## Ni2Ga3 [P-3m1], double counting: fixed, kelvin: 600
PBEsol+DMFT at 600 K with a fixed double counting, paramagnetic results
calculated paramagnetic-phase band gap from dynamical mean-field theory: 0.0 eV
ratio of the DMFT effective mass to the band mass: 1.2
γ_DMFT per f.u.: 3.9 mJ/(mol K²)
largest long-lived local moment of the paramagnet along a single axis from dynamical mean-field theory: 0.0 Bohr magnetons
largest instantaneous local magnetic moment along one axis from DMFT: 0.97 Bohr magnetons

## monoclinic CoPtO4 [P2/m, #10], double counting: fixed, kelvin: 600
PBEsol+DMFT at 600 K with a fixed double counting, paramagnetic results
calculated paramagnetic-phase band gap from dynamical mean-field theory: 0.0 eV
ratio of the DMFT effective mass to the band mass: 1.5
γ_DMFT per f.u.: 17.1 mJ/(mol K²)
largest long-lived local moment of the paramagnet along a single axis from dynamical mean-field theory: 0.5 Bohr magnetons
largest instantaneous local magnetic moment along one axis from DMFT: 1.38 Bohr magnetons

## tetragonal Ac2NiMnO6 [I4/m, #87], double counting: following, kelvin: 600
PBEsol+DMFT at 600 K, paramagnetic results
calculated paramagnetic-phase band gap from dynamical mean-field theory: 2.3 eV
largest long-lived local moment of the paramagnet along a single axis from dynamical mean-field theory: 3.0 Bohr magnetons
largest instantaneous local magnetic moment along one axis from DMFT: 3.16 Bohr magnetons

## orthorhombic Fe2RhB [Cmcm, #63], double counting: fixed, kelvin: 600
PBEsol+DMFT at 600 K with a fixed double counting, paramagnetic results
calculated paramagnetic-phase band gap from dynamical mean-field theory: 0.0 eV
largest long-lived local moment of the paramagnet along a single axis from dynamical mean-field theory: 2.3 Bohr magnetons
largest instantaneous local magnetic moment along one axis from DMFT: 2.63 Bohr magnetons

## CoF3 [C2/c], double counting: following, kelvin: 600
PBEsol+DMFT at 600 K with no U on the anions, paramagnetic results
calculated paramagnetic-phase band gap from dynamical mean-field theory: 3.0 eV
largest long-lived local moment of the paramagnet along a single axis from dynamical mean-field theory: 3.7 Bohr magnetons
largest instantaneous local magnetic moment along one axis from DMFT: 3.70 Bohr magnetons

## YCo4Ge2 [P42/mnm], double counting: fixed, kelvin: 600
PBEsol+DMFT at 600 K with a fixed double counting, paramagnetic results
calculated paramagnetic-phase band gap from dynamical mean-field theory: 0.0 eV
ratio of the DMFT effective mass to the band mass: 1.7
γ_DMFT per f.u.: 32.0 mJ/(mol K²)
largest long-lived local moment of the paramagnet along a single axis from dynamical mean-field theory: 0.4 Bohr magnetons
largest instantaneous local magnetic moment along one axis from DMFT: 1.51 Bohr magnetons

## Ti6AlGeH2 [Fm-3m], double counting: fixed, kelvin: 600
PBEsol+DMFT at 600 K with a fixed double counting, paramagnetic results
calculated paramagnetic-phase band gap from dynamical mean-field theory: 0.0 eV
ratio of the DMFT effective mass to the band mass: 1.2
γ_DMFT per f.u.: 42.4 mJ/(mol K²)
largest long-lived local moment of the paramagnet along a single axis from dynamical mean-field theory: 0.2 Bohr magnetons
largest instantaneous local magnetic moment along one axis from DMFT: 1.64 Bohr magnetons

## monoclinic AgNi2O4 [P2/m, #10], double counting: following, kelvin: 600
PBEsol+DMFT at 600 K, paramagnetic results
calculated paramagnetic-phase band gap from dynamical mean-field theory: 0.0 eV
largest long-lived local moment of the paramagnet along a single axis from dynamical mean-field theory: 1.1 Bohr magnetons
largest instantaneous local magnetic moment along one axis from DMFT: 1.49 Bohr magnetons